Formula	Space group	Functional	Result
intermetallic Y2IrIn8	#123	DFT (r2SCAN)	unit cell volume (Z = 1) 258.8 Å³
Sr2As (strontium arsenide)	#139	DFT (r2SCAN)	volume of the conventional unit cell 394.6 Å³; number of formula units Z 4
NaLa2Ag3Te8 (sodium lanthanum silver telluride)	#99	r2SCAN+rVV10	unit cell volume (14 atoms) 402.6 Å³
AcTaO4 (actinium tantalum oxide)	#15	r2SCAN+rVV10	cell volume 351.1 Å³; number of formula units Z 4